| Formula | Functional | Remark | Result |
|---|---|---|---|
| In0.4375Al0.5625P0.625Sb0.375/InP on InP(110) | HSE06 with spin–orbit coupling | - | valence band lineup (first layer measured from the second layer) 0.437 eV; computed band gap of the second layer 1.38 eV |
| In0.125Al0.875N/AlN on GaN(0001) | HSE06 with spin–orbit coupling | this method failed a lab check: barrier for holes | valence band lineup (first layer measured from the second layer) -0.0208 eV |
| GaAs0.1875P0.625Sb0.1875/Al0.4375Ga0.5625P0.625Sb0.375 heterojunction, pseudomorphic on GaAs(001) | HSE06 with spin–orbit coupling | - | valence band lineup (first layer measured from the second layer) -0.109 eV; computed band gap of the first layer 1.591 eV; computed band gap of the second layer 1.441 eV |
| BaTiO3/CaZrO3 heterojunction, pseudomorphic on SrTiO3(001) | a dielectric-dependent hybrid with spin–orbit coupling | - | valence band lineup (first layer measured from the second layer) 0.828 eV; computed band gap of the first layer 3.203 eV; computed band gap of the second layer 6.229 eV |
| KTa0.25Nb0.75O3/KNbO3 on KTa0.25Nb0.75O3(001) | a dielectric-dependent hybrid with spin–orbit coupling | - | valence band lineup (first layer measured from the second layer) -0.046 eV; computed band gap of the first layer 3.019 eV; computed band gap of the second layer 2.891 eV |
| β-(Al0.125Ga0.875)2O3/β-Al0.75In0.25GaO3 heterojunction, pseudomorphic on β-(Al0.125Ga0.875)2O3(−201) | a dielectric-dependent hybrid with spin–orbit coupling | this method failed a lab check: barrier for holes | valence band lineup (first layer measured from the second layer) -0.0737 eV |
| SrHfO3/KTa0.25Nb0.75O3 on Ba0.5Ca0.5HfO3(001) | a dielectric-dependent hybrid with spin–orbit coupling | - | valence band lineup (first layer measured from the second layer) -0.675 eV; computed band gap of the first layer 6.433 eV; computed band gap of the second layer 2.853 eV |
| Na0.5Ag0.5NbO3/NaTaO3 heterojunction, pseudomorphic on Na0.5Ag0.5NbO3(001) | a dielectric-dependent hybrid with spin–orbit coupling | - | valence band lineup (first layer measured from the second layer) 1.062 eV; computed band gap of the first layer 2.486 eV; computed band gap of the second layer 4.455 eV |
| ZnSTe (Te fraction 0.375)/AlAsP (P fraction 0.75) heterojunction, pseudomorphic on Ge(110) | HSE06 with spin–orbit coupling | - | valence band lineup (first layer measured from the second layer) 0.129 eV; computed band gap of the first layer 1.99 eV; computed band gap of the second layer 1.98 eV |
| β-(Al0.375Ga0.625)2O3/β-(Al0.625Ga0.375)2O3 heterojunction, pseudomorphic on β-Al1.5Ga0.5O3(−201) | a dielectric-dependent hybrid with spin–orbit coupling | this method failed a lab check: barrier for holes | valence band lineup (first layer measured from the second layer) 0.155 eV |
| GaAs/In0.4375Al0.4375Ga0.125As0.0625P0.9375 heterojunction, pseudomorphic on GaAs(001) | HSE06 with spin–orbit coupling | - | valence band lineup (first layer measured from the second layer) 0.692 eV; computed band gap of the first layer 1.30 eV |
| Ba0.5Ca0.5TiO3/KTaO3 on SrTiO3(001) | a dielectric-dependent hybrid with spin–orbit coupling | - | valence band lineup (first layer measured from the second layer) 0.436 eV; computed band gap of the first layer 3.390 eV; computed band gap of the second layer 3.854 eV |
| HgZnS (Hg fraction 0.5)/GaAs heterojunction, pseudomorphic on GaAs(110) | HSE06 with spin–orbit coupling | - | valence band lineup (first layer measured from the second layer) -1.025 eV; computed band gap of the first layer 1.574 eV; computed band gap of the second layer 1.304 eV |
| AlAsSb (Sb fraction 0.5625)/AlAsSb (Sb fraction 0.25) heterojunction, pseudomorphic on InP(001) | HSE06 with spin–orbit coupling | - | valence band lineup (first layer measured from the second layer) 0.230 eV; computed band gap of the second layer 1.50 eV |
| AlGaN (Al fraction 0.75)/AlGaN (Al fraction 0.875) heterojunction, pseudomorphic on AlN(0001) | HSE06 with spin–orbit coupling | this method failed a lab check: barrier for holes | valence band lineup (first layer measured from the second layer) 0.075 eV |
| MgSe/InGaP (In fraction 0.6875) heterojunction, pseudomorphic on InP(110) | HSE06 with spin–orbit coupling | - | valence band lineup (first layer measured from the second layer) -1.482 eV; computed band gap of the first layer 3.533 eV; computed band gap of the second layer 1.230 eV |
| AlGaN (Al fraction 0.25)/In0.0625Al0.875Ga0.0625N heterojunction, pseudomorphic on GaN(0001) | HSE06 with spin–orbit coupling | this method failed a lab check: barrier for holes | valence band lineup (first layer measured from the second layer) 0.309 eV |
| β-AlGaO3/β-Al0.25In0.25Ga1.5O3 heterojunction, pseudomorphic on β-Ga2O3(010) | a dielectric-dependent hybrid with spin–orbit coupling | this method failed a lab check: barrier for holes | valence band lineup (first layer measured from the second layer) 0.003 eV |
| PbHfO3/KTa0.25Nb0.75O3 on PbHfO3(001) | a dielectric-dependent hybrid with spin–orbit coupling | - | valence band lineup (first layer measured from the second layer) 0.425 eV; computed band gap of the first layer 3.484 eV; computed band gap of the second layer 2.790 eV |
| β-Al1.25In0.5Ga0.25O3/β-(Al0.125Ga0.875)2O3 heterojunction, pseudomorphic on β-Ga2O3(−201) | a dielectric-dependent hybrid with spin–orbit coupling | this method failed a lab check: barrier for holes | valence band lineup (first layer measured from the second layer) 0.120 eV |